Computed values

compound & space group & case & theory & remark & result \\
\hline
corundum-type indium sesquioxide & R-3c & +3.6% (0001) biaxial strain, out-of-plane dimension fixed & PBE & doubtful & static k value 18.4 \\
orthorhombic Ca5Ga2N4 & Cmce & - & r2SCAN & - & formation enthalpy -0.93 eV per atom \\
trigonal Sc2CBr2 & P-3m1 & - & r²SCAN+rVV10 & - & formation enthalpy -1.53 eV per atom \\
tetragonal Cu2ICl & P-4m2 & - & GFN1-xTB (tight binding) & - & hole conductivity effective mass (directional harmonic mean) 1.481 m₀ \\
tetragonal CsNdTi2O6 & P4/mmm & - & PBEsol & - & formation enthalpy -3.04 eV per atom \\
monoclinic CsPbClF2 & Cm & - & HSE06 & - & computed band gap E_g 4.40 eV \\
FeGa2Se4 & P-42m & - & r²SCAN+rVV10 & - & computed direct gap E_g^dir 0.90 eV \\
orthorhombic BaBe2Ge2O7 & Pmn21 & - & r2SCAN & - & D_calc 4.82 g/cm3; formation energy with respect to competing phases -31 meV atom⁻¹; atomisation energy per atom 5.64 eV per atom \\
CsMnO2 & I41/amd & - & r²SCAN+U & - & D_calc 4.57 g/cm3; D(E_F) 0.29 per eV per atom \\
SbAl2P2As & P3m1 & - & PBEsol & - & computed band gap E_g 0.00 eV \\
hexagonal ThAu2 & P6/mmm & - & r2SCAN & - & D_calc 15.24 g/cm3; formation energy with respect to competing phases -62 meV atom⁻¹; atomisation energy per atom 5.04 eV per atom; D(E_F) 0.53 per eV per atom \\
monoclinic BaBiF5 & C2/c & - & PBE & - & formation enthalpy -3.07 eV per atom \\